First-principles data

* Na2Ag2PaTe4 (C2/m, No. 12): r2SCAN+rVV10 nearest-neighbour Ag–Te distance 2.81 Å, nearest-neighbour Pa–Te distance 3.10 Å, nearest-neighbour Na–Te distance 3.18 Å